With optB88-vdW, we obtain for NaScSe2O6 (Pnma) a volume of the conventional unit cell of 576.4 Å³ and a number of atoms in the cell of 40.
With DFT (r2SCAN), we obtain for Ni5Al6 (Immm) a volume of the conventional unit cell (Z = 2) of 275.2 Å³ and a volume per atom of 12.51 Å³.
With DFT (PBE), we obtain for Al3BAs4 (P-43m) a volume of the conventional unit cell of 167.7 Å³ and a number of atoms in the cell of 8.
With DFT (r2SCAN), we obtain for SnGe4Te5 (Cm) a volume of the conventional unit cell of 582.0 Å³ and a number of formula units Z of 2.
With DFT (PBE), we obtain for Tl2LiNa2 (I4/mmm) a volume of the conventional unit cell of 273.4 Å³ and a number of atoms in the cell of 10.
With DFT (PBEsol), we obtain for Ni2Rb3CsO4 (Amm2) a volume of the conventional unit cell of 459.6 Å³ and a number of formula units Z of 2.
With DFT (r2SCAN), we obtain for beta-zirconium (Im-3m) a volume of the conventional unit cell of 45.84 Å³ and a number of atoms in the cell of 2.
With DFT (r2SCAN), we obtain for InZnPdIr (F-43m) a volume of the conventional unit cell (Z = 4) of 247.4 Å³.
Calculations on A15 GaMo3 (Pm-3n) with r2SCAN+D3 yield a volume of the conventional unit cell (8 atoms) of 118.9 Å³.
With rev-vdW-DF2, we obtain for NiSBr (Pmmn) a volume of the conventional unit cell of 119.6 Å³ and a number of formula units Z of 2.
With DFT (r2SCAN), we obtain for CuTi2Sb3 (P-4m2) a volume of the conventional unit cell of 118.5 Å³ and a number of atoms in the cell of 6.
Calculations on BiTl2Li (Fm-3m) with DFT (r2SCAN) yield a volume of the conventional unit cell (16 atoms) of 461.9 Å³.
With r2SCAN+rVV10, we obtain for BiSrLiTe (P4/nmm) a volume of the conventional unit cell of 235.6 Å³ and a number of formula units Z of 2.
Calculations on Au4N3F3 (C2) with DFT (r2SCAN) yield a volume of the conventional unit cell (Z = 2) of 289.9 Å³.
With DFT (r2SCAN), we obtain for InGaS2 (I222) a volume of the conventional unit cell of 375.4 Å³ and a number of formula units Z of 4.
Calculations on Mg2Li3F7 (Cmc21) with DFT (r2SCAN) yield a volume of the conventional unit cell (48 atoms) of 468.0 Å³.
With DFT (r2SCAN), we obtain for VIr2HfO8 (C222) a volume of the conventional unit cell (Z = 2) of 293.3 Å³.
With DFT (r2SCAN), we obtain for Ga2MgTe4 (I-42m) a volume of the conventional unit cell (Z = 2) of 453.2 Å³.
Calculations on Mo2Al3 (I4/mmm) with DFT (PBEsol) yield a volume of the conventional unit cell (10 atoms) of 151.1 Å³ and a volume per atom of 15.11 Å³.
Calculations on gallia (Ga2O3) (R-3) with DFT (PBEsol) yield a volume of the conventional unit cell (hexagonal axes) of 306.0 Å³, a number of atoms in the cell of 30 and a volume per atom of 10.20 Å³.
Calculations on ZrCu4S4 (I-42m) with DFT (r2SCAN) yield a volume of the conventional unit cell (18 atoms) of 330.3 Å³ and a volume per atom of 18.35 Å³.
With DFT (PBE), we obtain for V3NbC3Si (Immm) a volume of the conventional unit cell (Z = 2) of 178.5 Å³.
Calculations on TiNi3Au2 (Cmmm) with BEEF-vdW yield a volume of the conventional unit cell (12 atoms) of 169.6 Å³.
Calculations on CrTeI (P3m1) with r2SCAN+rVV10 yield a volume of the conventional unit cell (Z = 1) of 88.56 Å³.
With DFT (PBEsol), we obtain for VLaSrO4 (Cmmm) a volume of the conventional unit cell (Z = 4) of 366.4 Å³ and a volume per atom of 13.08 Å³.
With LAK, we obtain for Be2Hg2SeTe3 (P3m1) a volume of the conventional unit cell of 230.1 Å³, a number of formula units Z of 1 and a volume per atom of 28.76 Å³.
With r2SCAN+U, we obtain for Fe2PbO4 (P1) a volume of the conventional unit cell (7 atoms) of 117.6 Å³ and a volume per atom of 16.80 Å³.
Calculations on Ru2TaTi (P4/mmm) with MACE-MPA-0 (machine-learned potential) yield a volume of the conventional unit cell (4 atoms) of 60.61 Å³.
Calculations on Al2PtPd5 (I4/mmm) with MACE-MPA-0 (machine-learned potential) yield a volume of the conventional unit cell (Z = 2) of 240.8 Å³.
Calculations on Rb3SBr (Pnma) with r2SCAN+rVV10 yield a volume of the conventional unit cell (20 atoms) of 759.2 Å³.
Calculations on TiFe2BeP (P4/nmm) with r2SCAN+rVV10 yield a volume of the conventional unit cell (Z = 2) of 116.0 Å³.
Calculations on calcite-type chromium(III) borate with hybrid DFT (HSE06) yield a volume of the conventional unit cell (hexagonal axes) of 258.3 Å³ and a number of formula units Z of 6.